crystal  space group  method  result
WNi<sub>2</sub>Ga  P4/mmm  r²SCAN  conventional cell volume (Z = 1) 49.91 Å³
RbK2Cu3P2  #166  r2SCAN+D4  volume of the unit cell (hexagonal axes, 24 atoms) 558.6 Å³
Ba<sub>13</sub>Ta<sub>16</sub>O<sub>48</sub>  Fm-3m  r²SCAN  conventional cell volume 4275 Å³; number of formula units Z 4; volume per atom 13.88 Å³
CaRuNiO<sub>6</sub>  P312  GGA-PBEsol  unit cell volume 106.3 Å³; number of atoms in the cell 9; volume per atom 11.81 Å³
SnGe<sub>3</sub>Te<sub>4</sub>  R-3m  GGA-PBE  unit cell volume (hexagonal axes) 696.6 Å³; number of formula units Z 3
V<sub>4</sub>Fe<sub>4</sub>Bi<sub>3</sub>Sb  P-43m  SevenNet-0 (machine-learned potential)  volume of the conventional unit cell 208.0 Å³; number of formula units Z 1; volume per atom 17.34 Å³
vacancy-ordered double perovskite cesium tellurium iodide  -  r²SCAN  unit cell volume 1683 Å³; number of atoms in the cell 36
TiCo<sub>2</sub>IrSi<sub>5</sub>  P3m1  MS-PBEl  unit cell volume (9 atoms) 126.1 Å³
Ba<sub>2</sub>La<sub>2</sub>NiAs<sub>4</sub>  P2/m  r²SCAN  conventional cell volume (Z = 8) 2125 Å³
MgS2O7  P-1  r²SCAN  unit-cell volume 266.2 Å³; number of atoms in the cell 20
SrCd2C3N6  C2/m  PET-OMAD-S (machine-learned potential)  unit-cell volume 338.3 Å³; number of formula units Z 2; volume per atom 14.10 Å³
Ta3W4Nb  Pmm2  r²SCAN  cell volume 137.4 Å³; number of formula units Z 1